Simulation summary

TiCrC2 (space group R-3m) by r2SCAN => unit cell volume (hexagonal axes, 12 atoms) 113.2 Å³
SnPtSe$_4$ (space group P$\bar{3}$m1) by r²SCAN+rVV10 => unit cell volume (6 atoms) 142.7 Å³
CsCuCdSe$_2$ (space group Cmme) by HSE06 => unit cell volume (Z = 4) 617.9 Å³, volume per atom 30.90 Å³
rock-salt LaS (space group Fm-3m) by PET-MAD-S 1.6 (machine-learned potential) => unit cell volume 204.8 Å³, number of atoms in the cell 8, volume per atom 25.60 Å³
Cd$_2$ZnTe$_3$ (space group Imm2) by SCAN+rVV10 => unit cell volume (12 atoms) 385.0 Å³
Cd$_2$ZnF$_6$ (space group P$\bar{3}$m1) by SevenNet-l3i5 (machine-learned potential) => unit cell volume 115.8 Å³, number of atoms in the cell 9
Mn$_3$GaN (space group Pm$\bar{3}$m) by LAK (remark: doubtful) => unit cell volume 69.03 Å³, number of atoms in the cell 5
Ni$_2$B (space group I4/mcm) by r2SCAN => unit cell volume 102.2 Å³, number of atoms in the cell 12
MnZrV$_2$O$_8$ (space group C2/m) by r²SCAN+U => unit cell volume 323.0 Å³, number of formula units Z 2, volume per atom 13.46 Å³
Sn$_2$GeSiO$_8$ (space group I$\bar{4}$) by r2SCAN => unit cell volume 241.8 Å³, number of atoms in the cell 24
alpha-Ta$_2$C by r2SCAN => unit cell volume (Z = 1) 41.40 Å³
La$_4$OsRhFe$_2$Si$_8$ (space group Cm) by PBEsol => unit cell volume 579.4 Å³, number of formula units Z 2
LiCa2In (space group Fm-3m) by PBE+D3(BJ) => unit cell volume 438.3 Å³, number of atoms in the cell 16, volume per atom 27.39 Å³
Na$_2$S (space group P4/nmm) by r2SCAN => unit cell volume 130.3 Å³, number of formula units Z 2, volume per atom 21.72 Å³
SnO2 (space group Fddd) by MACE-MPA-0 (machine-learned potential) => unit cell volume 1127 Å³, number of atoms in the cell 48, volume per atom 23.49 Å³
Ti$_4$MnGa$_3$ (space group I4/mcm) by r2SCAN => unit cell volume (Z = 4) 509.1 Å³
Pb$_2$ScSbO$_6$ (space group Amm2) by LDA+U => unit cell volume 261.8 Å³, number of formula units Z 2, volume per atom 13.09 Å³
Mo$_2$V$_3$Co (space group R$\bar{3}$m) by r²SCAN+rVV10 => unit cell volume (hexagonal axes) 240.7 Å³, number of formula units Z 3
CdMnSeTe (space group Cm) by PBEsol => unit cell volume 228.8 Å³, number of formula units Z 2, volume per atom 28.61 Å³
η-Cu2In (space group P63/mmc) by MACE-MPA-0 (machine-learned potential) => unit cell volume 93.29 Å³, number of atoms in the cell 6
Ga$_6$NP$_5$ (space group P3m1) by r2SCAN => unit cell volume (Z = 1) 225.0 Å³
Ni$_2$Co$_3$RuSi$_4$ (space group Pmm2) by PBEsol => unit cell volume (Z = 1) 117.7 Å³, volume per atom 11.77 Å³
ZrIrPtNi (space group Pmmm) by r2SCAN => unit cell volume 59.93 Å³, number of atoms in the cell 4, volume per atom 14.98 Å³
BaIr$_2$Al$_2$ (space group P4/nmm) by PBE => unit cell volume 203.5 Å³, number of atoms in the cell 10
ScTi$_2$B$_4$ (space group Immm) by PBEsol => unit cell volume (14 atoms) 141.8 Å³
UIr$_3$ (space group Pm$\bar{3}$m) by r2SCAN => unit cell volume (Z = 1) 65.40 Å³
FrUCl$_5$ (space group C2/m) by r²SCAN+U => unit cell volume (Z = 2) 479.8 Å³
Ge$_3$C (space group P$\bar{4}$m2) by PBEsol => unit cell volume (Z = 2) 134.9 Å³, volume per atom 16.87 Å³
CuO (space group P42/mmc) by PBEsol => unit cell volume (Z = 2) 43.04 Å³
Na$_2$PtS$_2$ (space group Immm) by PET-OMAD-S+D3(BJ) (machine-learned potential) => unit cell volume (10 atoms) 184.5 Å³, volume per atom 18.45 Å³
GaAl2BP4 (space group Pmm2) by MACE-MPA-0 (machine-learned potential) => unit cell volume 147.1 Å³, number of formula units Z 1, volume per atom 18.38 Å³
YPd$_2$B$_2$C (space group I4/mmm) by r2SCAN => unit cell volume 151.9 Å³, number of atoms in the cell 12